* K2Mn2CrO6 (space group C2): HSE06 hybrid DFT largest sphere-integrated Mn moment magnitude 3.34 μB, largest sphere-integrated Cr moment magnitude 2.44 μB